| Crystal | Symmetry | Functional | Linear pressure coefficient of Eg [meV/GPa] | Calculated volume deformation potential of the band gap aV [eV] | Calculated slope of the minimum direct gap vs. ln(V/V0) [eV] | Bulk modulus under hydrostatic loading [GPa] |
|---|---|---|---|---|---|---|
| Ba3Al2As4 | Pnma, no. 62 | r2SCAN+rVV10 | -20.5 | 0.87 | 0.87 | 42.5 |